## gallium monophosphide
DFT (r2SCAN) results
bulk modulus B_0: 88 GPa
experiment: bulk modulus = 88.7 GPa (zincblende)

## Na₄TlI₅ in Immm
DFT (PBEsol) results
bulk modulus B_0: 17 GPa

## NbVO₄ in Pmc2₁
DFT (r2SCAN) results
bulk modulus B_0: 97 GPa

## ZrNbV2Ge2 in P4mm
PET-OMat-S (machine-learned potential) results
bulk modulus B_0: 160 GPa

## SrMgInGe₂ in I4̄m2
DFT (r2SCAN) results
bulk modulus B_0: 51 GPa

## Pb₂Bi₂Te₂Se₃ in P3̄m1
r2SCAN+rVV10 results
bulk modulus B_0: 36 GPa

## ordered CuSn₀.₅Ge₀.₅P₂ in I4̄
DFT (PBEsol) results
bulk modulus B_0: 88 GPa

## Be4Al5V3O16 in Pm
r2SCAN+U results
bulk modulus B_0: 227 GPa

## SrTa₂O₃(PO₄)₂ in R3̄m
DFT (r2SCAN) results
bulk modulus B_0: 95 GPa

## Sc₄ZnGeC₂ in P6̄m2
DFT (r2SCAN) results
bulk modulus B_0: 94 GPa

## La2Ni7Al12 in P-6
DFT (r2SCAN) results
bulk modulus B_0: 119 GPa

## Hg5Se4Te in R3m
SevenNet-0 (machine-learned potential) results
bulk modulus B_0: 40 GPa